Computed values

At the MS-B86bl level, Ir₂Cr in Fmmm, orthorhombic shows a unit cell volume of 157.2 Å³ and a number of atoms in the cell of 12.

According to PBE+D3(BJ), La₅Ge₃ in P6₃/mcm, hexagonal has a unit cell volume of 480.8 Å³, a number of formula units Z of 2 and a volume per atom of 30.05 Å³.

At the PBE+D3(BJ) level, PbNaAs in P4/nmm, tetragonal shows a unit cell volume (6 atoms) of 177.1 Å³.

According to PET-OMat-S+D3(BJ) (machine-learned potential), Ba2IBr3 in P-4m2 has a unit cell volume of 241.7 Å³ and a number of atoms in the cell of 6.

At the r2SCAN+rVV10 level, MoCu₂Se₄ in I4̄2m, tetragonal shows a unit cell volume of 326.1 Å³ and a number of formula units Z of 2.

At the WC level, CuInTlCl₂Br₂ in Cmmm, orthorhombic shows a unit cell volume of 718.8 Å³, a number of formula units Z of 4 and a volume per atom of 25.67 Å³.

According to r2SCAN+U, Ba3SrMo2O9 in P-3m1 has a unit cell volume of 229.3 Å³ and a number of formula units Z of 1.

At the SevenNet-0 (machine-learned potential) level, Ni₃Co₄Fe in Pmm2, orthorhombic shows a unit cell volume of 86.38 Å³, a number of atoms in the cell of 8 and a volume per atom of 10.80 Å³.

At the LDA level, Al₂InNAs₂ in I4̄m2, tetragonal shows a unit cell volume (12 atoms) of 223.1 Å³.

According to PBE, InAuPdSb in P3m1, trigonal has a unit cell volume (4 atoms) of 88.05 Å³.

At the r2SCAN+rVV10 level, Mo₂NbSi₆ in C222, orthorhombic shows a unit cell volume of 245.4 Å³ and a number of formula units Z of 2.

According to PBEsol+D3, ordered In₀.₅Ga₀.₅Se in P3̄m1, trigonal has a unit cell volume of 207.0 Å³ and a number of atoms in the cell of 8.

At the r2SCAN level, double perovskite WCa₃O₆ shows a unit cell volume of 256.8 Å³ and a number of formula units Z of 2.

According to PBEsol, CuFeCoSnGe in Pmma has a unit cell volume (Z = 2) of 137.7 Å³.

According to PET-MAD-S 1.6+D3(BJ) (machine-learned potential), Bi₂Sb₄Se₆Te₃ in C2/m, monoclinic has a unit cell volume (30 atoms) of 882.0 Å³.

At the PET-MAD-S 1.6 (machine-learned potential) level, PbCdS2 in P4/mmm shows a unit cell volume (Z = 1) of 94.81 Å³.

According to PBEsol, In5P3As2 in I-4m2 has a unit cell volume of 530.0 Å³ and a number of formula units Z of 2.

At the rev-vdW-DF2 level, CdSb₄Te₇ in P3̄m1, trigonal shows a unit cell volume (12 atoms) of 382.5 Å³.

According to r2SCAN, SnNiRu₂Si₂ in P4/mmm, tetragonal has a unit cell volume (6 atoms) of 80.66 Å³.

At the MACE-MPA-0 (machine-learned potential) level, PtCo₃Fe₄ in Cmmm, orthorhombic shows a unit cell volume (16 atoms) of 197.4 Å³.

According to MACE-MPA-0 (machine-learned potential), RuW in R3̄m, rhombohedral has a unit cell volume (hexagonal axes, 6 atoms) of 90.81 Å³ and a volume per atom of 15.13 Å³.

At the PBEsol level, Sr₃As₂O₈ in R3̄m, rhombohedral shows a unit cell volume (hexagonal axes, Z = 3) of 536.4 Å³.

At the PBE level, InAgPCl in P6̄m2, hexagonal shows a unit cell volume (Z = 1) of 105.9 Å³ and a volume per atom of 26.47 Å³.

According to r2SCAN+rVV10, LiMnAs in Pnma has a unit cell volume (12 atoms) of 203.0 Å³ and a volume per atom of 16.92 Å³.